First-principles data

Q: What does r²SCANh give for K₂TiSe₃ (potassium titanium selenide) (space group No. 36)?
A: The unit cell volume (Z = 4) is 723.1 Å³.

Task: estimate the BLYP result for intermetallic HfTiAg (space group No. 129).
Answer: unit cell volume (6 atoms) 117.7 Å³

Task: estimate the r²SCAN+U result for Mn₂GeWO₆ (space group No. 2).
Answer: unit cell volume 223.6 Å³, number of atoms in the cell 20 and volume per atom 11.18 Å³

Task: estimate the r2SCAN result for Mo₄Ge₃Si₅ (space group No. 129).
Answer: unit cell volume 335.8 Å³, number of formula units Z 2 and volume per atom 13.99 Å³

Q: What does PET-MAD-S 1.6 (machine-learned potential) give for Na₄PNI₂ (space group No. 156)?
A: The unit cell volume is 206.7 Å³ and the number of atoms in the cell is 8.

Task: estimate the SevenNet-l3i5 (machine-learned potential) result for Sc₃In₂Te₆ (scandium indium telluride) (space group No. 12).
Answer: unit cell volume (22 atoms) 747.2 Å³

Task: estimate the PBE result for double perovskite TaAlCa₂O₆.
Answer: unit cell volume (Z = 2) 227.0 Å³

Q: What does PET-OMAD-S+D3(BJ) (machine-learned potential) give for Nb₂O₅ (niobium oxide) (space group No. 11)?
A: The unit cell volume (Z = 2) is 164.1 Å³.

Task: estimate the r2SCAN result for AgTaS₃ (silver tantalum sulfide) (space group No. 62).
Answer: unit cell volume (Z = 4) 460.8 Å³ and volume per atom 23.04 Å³

Q: What does SevenNet-l3i5 (machine-learned potential) give for Zn₂Pb₃S₃Se₂ (space group No. 160)?
A: The unit cell volume (hexagonal axes, 30 atoms) is 909.3 Å³.

Task: estimate the r2SCAN result for Tl₂MoO₆ (thallium molybdenum oxide) (space group No. 15).
Answer: unit cell volume 943.2 Å³ and number of atoms in the cell 72

Task: estimate the r2SCAN result for TlTaSe₃ (thallium tantalum selenide) (space group No. 62).
Answer: unit cell volume (Z = 4) 533.5 Å³ and volume per atom 26.68 Å³

Task: estimate the MACE-MPA-0 (machine-learned potential) result for Ge₂Si₂C (space group No. 44).
Answer: unit cell volume 336.9 Å³ and number of atoms in the cell 20

Q: What does r²SCAN+SOC give for BaCaSiBi (space group Pmmm)?
A: The unit cell volume is 125.5 Å³, the number of atoms in the cell is 4 and the volume per atom is 31.38 Å³.

Task: estimate the r2SCAN result for Ge2ZnS2Te (space group P-3m1).
Answer: unit cell volume (6 atoms) 124.1 Å³

Q: What does PBEsol give for Co2N (space group Pnnm)?
A: The unit cell volume is 52.80 Å³, the number of formula units Z is 2 and the volume per atom is 8.800 Å³.

Q: What does PBEsol give for CoCu3 (space group P-6m2)?
A: The unit cell volume (Z = 1) is 44.21 Å³.

Q: What does PET-OMat-S (machine-learned potential) give for MoO3 (space group P4/nmm)?
A: The unit cell volume (8 atoms) is 116.8 Å³ and the volume per atom is 14.59 Å³.

Task: estimate the r2SCAN result for intermetallic Li₂PtCd₂ (space group No. 166).
Answer: unit cell volume (hexagonal axes) 252.4 Å³ and number of atoms in the cell 15

Task: estimate the MACE-MPA-0 (machine-learned potential) result for rocksalt AlAs.
Answer: unit cell volume (Z = 4) 146.8 Å³ and volume per atom 18.35 Å³

Task: estimate the r2SCAN result for CuPS (space group No. 62).
Answer: unit cell volume 207.6 Å³, number of formula units Z 4 and volume per atom 17.30 Å³

Q: What does r2SCAN give for NbVAl₂Si₂ (niobium vanadium aluminum silicide) (space group No. 5)?
A: The unit cell volume is 176.2 Å³ and the number of formula units Z is 2.

Task: estimate the r²SCAN+rVV10 result for La₅Ge₄ (lanthanum germanide) (space group No. 62).
Answer: unit cell volume (Z = 4) 1027 Å³

Q: What does r2SCAN give for BiCaO₂Br (space group No. 63)?
A: The unit cell volume is 396.8 Å³, the number of formula units Z is 4 and the volume per atom is 19.84 Å³.

Q: What does r2SCAN give for intermetallic Yb₂Cu₂In (space group No. 127)?
A: The unit cell volume (Z = 2) is 209.5 Å³.

Q: What does r²SCAN+rVV10 give for Rb₃OBr (space group No. 62)?
A: The unit cell volume (20 atoms) is 617.2 Å³.

Q: What does r²SCAN+rVV10 give for BaPt(CN)4·4H2O (space group C2/c)?
A: The unit cell volume is 1011 Å³ and the number of atoms in the cell is 88.

Q: What does SevenNet-l3i5 (machine-learned potential) give for CaFeH3 (space group Pm-3m)?
A: The unit cell volume (Z = 1) is 43.74 Å³.

Task: estimate the r²SCAN+rVV10 result for LaSeBr (space group P4/nmm).
Answer: unit cell volume 186.9 Å³, number of atoms in the cell 6 and volume per atom 31.15 Å³

Q: What does PBE give for ZrTaC2 (space group P4/mmm)?
A: The unit cell volume is 48.14 Å³, the number of formula units Z is 1 and the volume per atom is 12.03 Å³.

Task: estimate the r2SCAN result for intermetallic Hf₄CuIn (space group No. 123).
Answer: unit cell volume (6 atoms) 121.9 Å³

Task: estimate the r2SCAN result for CuGeO₃ (space group No. 14).
Answer: unit cell volume 204.4 Å³, number of formula units Z 4 and volume per atom 10.22 Å³